| Crystal | Space group | Functional | Upper bound on the polar well depth [meV atom⁻¹] | Nonpolar reference energy per atom above the polar state [meV atom⁻¹] |
|---|---|---|---|---|
| SnGe3Te4 | Pmn2_1 | r²SCAN+rVV10 | 10.5 | 10.5 |